We ran PET-MAD-S 1.6 (machine-learned potential) on Na₂TlInCl₄ [#74] and found that its unit cell volume (32 atoms) is 874.3 Å³.
We ran DFT-HSE06 on ordered Mg₀.₂Cd₀.₈Se [#160] and found that its volume of the unit cell (hexagonal axes, 30 atoms) is 853.9 Å³ and its volume per atom is 28.46 Å³.
When CoRh₃Te₄Br₄ [#160] is calculated with r²SCAN+rVV10, the unit cell volume (hexagonal axes) is 894.0 Å³ and the number of formula units Z is 3.
When CaPS₃ [#148] is calculated with DFT (LDA), the volume of the conventional unit cell (hexagonal axes) is 659.5 Å³ and the number of atoms in the cell is 30.
We ran DFT-r2SCAN on Y4ZnSi3 [Pmm2] and found that its conventional cell volume (Z = 1) is 178.6 Å³.
When Ag₂CdGeSe₄ [#1] is calculated with DFT-PBEsol, the unit-cell volume (Z = 2) is 411.6 Å³.
We ran DFT-r2SCAN on La₃AgGeO₇ [#173] and found that its cell volume (Z = 2) is 351.6 Å³.
We ran DFT-PBE on Ni3Sn-type LaAl₃ [#194] and found that its unit cell volume (8 atoms) is 179.0 Å³.
When Pb15Tm8ZnSb8O48 [P1] is calculated with r²SCANh, the volume of the conventional unit cell is 1113 Å³, the number of atoms in the cell is 80 and the volume per atom is 13.91 Å³.
When PdCrTe₆ [#2] is calculated with r²SCAN+rVV10, the conventional cell volume is 215.7 Å³ and the number of formula units Z is 1.
When B1 YBi is calculated with SCAN, the volume of the unit cell is 247.5 Å³, the number of formula units Z is 4 and the volume per atom is 30.93 Å³.
We ran DFT-PBEsol on Fe₂ZnAl [#123] and found that its cell volume V (Z = 1) is 48.37 Å³.